Computed values

## NdNiO3 in Pnma
r2SCAN results
conventional cell volume (Z = 4): 220.6 Å³